First-principles data

Task: estimate the AM05 result for Bi4As (I4/mmm, #139).
Answer: cell volume 284.4 Å³, number of atoms in the cell 10 and volume per atom 28.44 Å³

Q: What does rev-vdW-DF2 give for CsAs4O6F (P1, #1)?
A: The unit-cell volume (Z = 1) is 226.2 Å³.

Q: What does DFT (LDA) give for BaSnS2 (R-3m, #166)?
A: The unit-cell volume (hexagonal axes) is 326.9 Å³ and the number of atoms in the cell is 12.

Q: What does DFT-r2SCAN give for EuPdTl2 (Cmcm, #63)?
A: The volume of the unit cell is 398.7 Å³, the number of atoms in the cell is 16 and the volume per atom is 24.92 Å³.